Calculated properties

We ran PBEsol on K2TaNbO6 (I4mm, No. 107) and found that its unit cell volume is 254.4 Å³, its number of formula units Z is 2 and its volume per atom is 12.72 Å³.